First-principles data

r2SCAN+SOC run on BaSn2O3 [C2] finished: electronic band gap at the r2SCAN+SOC level = 2.02 eV
r2SCAN+SOC run on HfLi2O3 [C2/c] finished: electronic band gap at the r2SCAN+SOC level = 4.91 eV
r2SCAN+SOC run on K3O3SeV [R3c] finished: electronic band gap at the r2SCAN+SOC level = 3.26 eV
r2SCAN+SOC run on CuPaS5Sn2 [Cmc21] finished: electronic band gap at the r2SCAN+SOC level = 0.40 eV
r2SCAN+SOC run on Ba2GaScSe5 [Cmc21] finished: electronic band gap at the r2SCAN+SOC level = 1.48 eV
r2SCAN+SOC run on Na3SbSe3 [P213] finished: electronic band gap at the r2SCAN+SOC level = 2.25 eV
r2SCAN+SOC run on BBr4Rb [Pmn21] finished: electronic band gap at the r2SCAN+SOC level = 5.15 eV
r2SCAN+SOC run on MgScInS4 [Imma] finished: electronic band gap at the r2SCAN+SOC level = 1.10 eV
r2SCAN+SOC run on F7InPt [P21/c] finished: electronic band gap at the r2SCAN+SOC level = 2.07 eV
r2SCAN+SOC run on C5H7Br2ClN2O [P21/c] finished: electronic band gap at the r2SCAN+SOC level = 2.61 eV
r2SCAN+SOC run on Ba2Ce3Se8 [C2/m] finished: electronic band gap at the r2SCAN+SOC level = 1.00 eV
r2SCAN+SOC run on alpha-AlBaCaF7 finished: electronic band gap at the r2SCAN+SOC level = 8.19 eV
r2SCAN+SOC run on B4K2O7 [P-1] finished: electronic band gap at the r2SCAN+SOC level = 5.51 eV